formula, symmetry, case, functional, remark, result
C4H14Ga2N2Se5, C2/c, -, r2SCAN+rVV10, -, 2p-projected electron count per N site in the occupied bands 3.7; occupied N 2p band centre relative to the VBM -8.69 eV; 1s-projected electron count per H site in the occupied bands 0.6; occupied H 1s band centre relative to the VBM -6.68 eV; 4s-projected electron count per Ga site in the occupied bands 1.0; occupied Ga 4s band centre relative to the VBM -6.76 eV
wurtz-stannite Cu2MnSiS4, -, -, HSE06, -, computed bandgap 2.9 eV
Ca1 F6 Gd1 Na1, No. 143, -, r2SCAN, -, E_hull 0.0 meV/atom; crystal binding energy relative to isolated atoms 5.44 eV/atom; mass per unit volume 4.97 g/cm^3
N8 Si6 Sr1, No. 44, -, DD-r2SCANH with spin-orbit coupling, -, excess of the smallest direct bandgap over the fundamental bandgap at the DD-r2SCANH level 0.42 eV
NbMnRuGa, F-43m, -, LDA (VWN), -, net magnetic moment μ 0.2 μB per atom
film of hexagonal C(0001) on Mg3Sb2(10-11), -, -, r2SCAN+rVV10, -, minimum interfacial distance 2.92 angstrom; interface dipole potential 0.443 eV
Cu4 Ir1 Nb1, No. 216, -, r2SCAN, -, cell parameter a 6.717 angstrom
Cu3 Sb4 V2, No. 194, -, r2SCAN, -, V-projected mean phonon frequency 251 cm⁻¹; Cu-projected mean phonon frequency 106 cm⁻¹; Sb-projected mean phonon frequency 121 cm⁻¹
Nb3 Sn2 Ta3, No. 25, -, r2SCAN, -, interband contribution to ε_2 at 3 eV 19; interband contribution to ε_2 at 5 eV 10
InSe(0001) (P-6m2)/Sr2NI(0001) heterojunction, -, -, r2SCAN+rVV10 with HSE06 band edges, -, valence band lineup (film measured from the substrate) 0.41 eV; conduction band lineup (film measured from the substrate) -1.29 eV
Mg1 Te3 Zn2 (010) surface, No. 9, "MgZnTe2-terminated, with ZnTe beneath", r2SCAN+rVV10, -, surface formation energy 0.5 J/m^2
KSr4(BO3)3, Ama2, -, r2SCAN, signs depend on the cell's orientation, d32 (SHG) -0.76 pm/V; d31 (SHG) 0.25 pm/V; d33 (SHG) 0.21 pm/V
film of LaRh(010) on AlTi4N3(0001), -, -, r2SCAN+rVV10, -, work per unit area to separate the interface into two free surfaces 2.77 J/m^2; minimum interfacial distance 2.47 angstrom; interfacial contact potential -2.07 eV
MnCo2ZnC, P4/mmm, -, r2SCAN, -, absorption cross section per unit volume of a small sphere in water from 400 to 700 nm 17 μm²/μm³; absorption cross section per unit volume of a small sphere in water from 700 to 1350 nm 6.6 μm²/μm³
Au1 Se1 Sn2, No. 166, -, r2SCAN+rVV10, -, formation energy from the elements -0.2 eV/atom
CaMoB4, P6/mmm, -, r2SCAN, -, intensity reflection coefficient at 450 nm 42 %; intensity reflection coefficient at 550 nm 47 %; intensity reflection coefficient at 633 nm 44 %; intensity reflection coefficient at 650 nm 44 %
Br1 Cl4 Pa1, No. 58, -, r2SCAN+rVV10, -, computed bandgap 2.7 eV
Np1 Rb2 Se6 Y2, No. 12, -, r2SCAN+rVV10, -, E(VB) − E(VB−1) in the spin channel of the valence-band maximum 0.03 eV
Hf4 S1, No. 13, -, r2SCAN, -, "ħω_p 2.58 eV; v_F,rms 3.20 ×10⁵ m/s; ρλ 25.0 ×10⁻¹⁶ Ω m²; smallest principal plasma frequency 2.36 eV; ω_p,max 2.90 eV; figure of merit ρλ along the optimal transport axis 19.5 ×10⁻¹⁶ Ω m²"
B1 Cu1 Hg1 Se4 Zn1, No. 82, uniaxial strain ∥ [100]: -1%, PET-OMAD-S (machine-learned potential), -, volume per atom 20 Å^3/atom
Al7 N8 Y1, No. 156, -, r2SCAN, -, static dielectric constant κ 9
Cu1 Ga1 U1, No. 194, -, r2SCAN, -, Re ε_r at 633 nm wavelength 4.7; dielectric loss factor ε″ at 633 nm wavelength 25
Gd1 Mg1 Pd1, No. 189, -, r2SCAN, -, formation energy from the elements -0.6 eV/atom
SrMgCoGa2, P4/mmm, -, PBEsol, doubtful, maximum site-projected spin moment 0.132 Bohr magnetons
Ca1 Ni4 Si2 Sr1, No. 187, -, r2SCAN, -, rigidity modulus 40.3 GPa; E-modulus 105 GPa; Poisson's ratio (μ) 0.30; mass per unit volume 4.96 g/cm^3; incompressibility K 83.5 GPa; universal elastic anisotropy (A_U) 2.2
Ac1 Br6 In2 Rb1, No. 146, -, r2SCAN+rVV10, -, E_hull 102 meV/atom; crystal binding energy relative to isolated atoms 3.45 eV/atom; mass per unit volume 4.39 g/cm^3; formation energy with SOC -1.557 eV/atom
Na2Se(110)/Ca3AsN(100) heterojunction, -, -, r2SCAN+rVV10 with HSE06 band edges, -, valence band lineup (film measured from the substrate) -3.32 eV; conduction band lineup (film measured from the substrate) -2.01 eV
CdHgSi2P4, I-4, -, PBEsol, -, m_e* 0.31 m_e
In3 K3 O8 Pt1, No. 166, -, r2SCAN, -, E_hull 0.0 meV/atom; crystal binding energy relative to isolated atoms 4.18 eV/atom; mass per unit volume 5.78 g/cm^3; formation energy with SOC -1.640 eV/atom
Pr2Ga2I, P63/mmc, -, rev-vdW-DF2, -, formation energy from the elements -0.9 eV/atom
C1 O2 Zr6, No. 162, -, r2SCAN+rVV10, -, rigidity modulus 69 GPa; E-modulus 183 GPa
Cd1 O6 Sb2, No. 136, -, r2SCAN, -, mass per unit volume 6.80 g/cm^3; E_compound − E_competing phases 48 meV/atom; crystal binding energy relative to isolated atoms 4.07 eV/atom